DFT results

ZnMo8O10 [I41] by r2SCAN+U -> minimum Zn–O interatomic distance 1.93 Å, minimum Mo–O interatomic distance 2.06 Å
TaPd3Pt4 [I4/mmm, tetragonal] by DFT (r2SCAN) -> minimum Pd–Pt interatomic distance 2.74 Å, minimum Ta–Pt interatomic distance 2.74 Å, minimum Pd–Pd interatomic distance 2.80 Å
Sc3AgAl3Sn2 [P-62m, hexagonal] by DFT (r2SCAN) -> minimum Ag–Al interatomic distance 2.66 Å, minimum Al–Sn interatomic distance 2.78 Å, minimum Sc–Ag interatomic distance 2.84 Å
Ca5La [P4/mmm, tetragonal] by DFT (r2SCAN) -> minimum Ca–La interatomic distance 3.85 Å, minimum Ca–Ca interatomic distance 3.92 Å
BaNd2BeO5 [P21/c, monoclinic] by DFT (r2SCAN) -> minimum Be–O interatomic distance 1.62 Å, minimum Nd–O interatomic distance 2.37 Å, minimum Ba–O interatomic distance 2.69 Å
CaFe3Si4O12 [C2, monoclinic] by r2SCAN+U -> minimum Si–O interatomic distance 1.59 Å, minimum Fe–O interatomic distance 2.02 Å, minimum Ca–O interatomic distance 2.28 Å
Ba2ScInO6 [Fm-3m] by DFT (r2SCAN) -> minimum Sc–O interatomic distance 2.07 Å, minimum In–O interatomic distance 2.13 Å, minimum Ba–O interatomic distance 2.97 Å
uranium oxysulphide [P4/nmm, tetragonal] by DFT (r2SCAN) -> minimum U–O interatomic distance 2.35 Å, minimum U–S interatomic distance 2.93 Å
Au2Al2Se3S [C2] by DFT (r2SCAN) -> minimum Al–S interatomic distance 2.35 Å, minimum Al–Se interatomic distance 2.35 Å, minimum Au–S interatomic distance 2.38 Å
TiTaMn2 [Fm-3m, cubic] by DFT (r2SCAN) -> minimum Ta–Mn interatomic distance 2.61 Å, minimum Ti–Mn interatomic distance 2.61 Å
RhPt [R-3m, rhombohedral] by DFT (r2SCAN) -> minimum Rh–Rh interatomic distance 2.63 Å, minimum Pt–Pt interatomic distance 2.74 Å
VSiP [C2/m, monoclinic] by DFT (r2SCAN) -> minimum Si–Si interatomic distance 2.42 Å, minimum V–P interatomic distance 2.45 Å
manganese(II) selenate [Cmcm, orthorhombic] by r2SCAN+U -> minimum Se–O interatomic distance 1.63 Å, minimum Mn–O interatomic distance 2.10 Å
Hf3NiRu2GaAl2 [Amm2] by DFT (r2SCAN) -> minimum Ni–Al interatomic distance 2.44 Å, minimum Ni–Ga interatomic distance 2.46 Å, minimum Ru–Al interatomic distance 2.69 Å, minimum Hf–Ru interatomic distance 2.73 Å
NaTlZnCl4 [P21/m, monoclinic] by r2SCAN+rVV10 -> minimum Zn–Cl interatomic distance 2.24 Å, minimum Na–Cl interatomic distance 2.76 Å, minimum Tl–Cl interatomic distance 3.06 Å
KBC4N4 [I41/a, tetragonal] by DFT (r2SCAN) -> minimum C–N interatomic distance 1.15 Å, minimum B–C interatomic distance 1.58 Å, minimum K–N interatomic distance 2.91 Å
Sr2PdAg3Sn4 [P-4m2, tetragonal] by DFT (r2SCAN) -> minimum Ag–Sn interatomic distance 2.71 Å, minimum Pd–Sn interatomic distance 2.71 Å, minimum Sr–Sn interatomic distance 3.58 Å
GdPtSbO6 [P312, trigonal] by DFT (r2SCAN) -> minimum Sb–O interatomic distance 2.00 Å, minimum Pt–O interatomic distance 2.01 Å, minimum Gd–O interatomic distance 2.33 Å
La6CoIr [R-3, rhombohedral] by DFT (r2SCAN) -> minimum La–Co interatomic distance 2.78 Å, minimum La–Ir interatomic distance 2.87 Å
ordered Ta0.5Nb0.5Mo7 [Cmmm, orthorhombic] by DFT (r2SCAN) -> minimum Mo–Mo interatomic distance 2.71 Å, minimum Nb–Mo interatomic distance 2.74 Å, minimum Ta–Mo interatomic distance 2.74 Å
CaCoCH [P4/nmm] by DFT (r2SCAN) -> minimum Co–C interatomic distance 1.94 Å, minimum Ca–H interatomic distance 2.19 Å
BaCaSc2F10 [I4/mmm, tetragonal] by DFT (r2SCAN) -> minimum Sc–F interatomic distance 2.03 Å, minimum Ca–F interatomic distance 2.27 Å, minimum Ba–F interatomic distance 2.66 Å
Fe5Zn4 [I4/mmm] by DFT (r2SCAN) -> minimum Fe–Zn interatomic distance 2.57 Å
AgMnS2 [C2/m, monoclinic] by DFT (r2SCAN) -> minimum Mn–S interatomic distance 2.36 Å, minimum Ag–S interatomic distance 2.37 Å
Ni3RhPt3 [R-3, rhombohedral] by DFT (r2SCAN) -> minimum Ni–Pt interatomic distance 2.57 Å, minimum Ni–Rh interatomic distance 2.58 Å
Ti3Mn3GeSi2 [P-62m, hexagonal] by DFT (r2SCAN) -> minimum Mn–Ge interatomic distance 2.46 Å, minimum Mn–Si interatomic distance 2.46 Å, minimum Ti–Si interatomic distance 2.65 Å
Cm2PoO2 [I4/mmm, tetragonal] by DFT (r2SCAN) -> minimum Cm–O interatomic distance 2.33 Å, minimum Cm–Po interatomic distance 3.54 Å
Tl6HgBr8 [R-3, rhombohedral] by r2SCAN+rVV10 -> minimum Hg–Br interatomic distance 2.83 Å, minimum Tl–Br interatomic distance 3.24 Å
RbLiTcBr6 [P-31c, trigonal] by r2SCAN+rVV10 -> minimum Tc–Br interatomic distance 2.52 Å, minimum Li–Br interatomic distance 2.68 Å, minimum Rb–Br interatomic distance 3.37 Å
Ca2CdTeO6 [P21/c, monoclinic] by DFT (r2SCAN) -> minimum Te–O interatomic distance 1.93 Å, minimum Cd–O interatomic distance 2.25 Å, minimum Ca–O interatomic distance 2.32 Å
Cs2PaNpS4 [P2/m, monoclinic] by r2SCAN+rVV10 -> minimum Pa–S interatomic distance 2.76 Å, minimum Np–S interatomic distance 2.83 Å, minimum Cs–S interatomic distance 3.44 Å
Sr2RhHfO6 [C2/m, monoclinic] by DFT (r2SCAN) -> minimum Rh–O interatomic distance 1.98 Å, minimum Hf–O interatomic distance 2.05 Å, minimum Sr–O interatomic distance 2.56 Å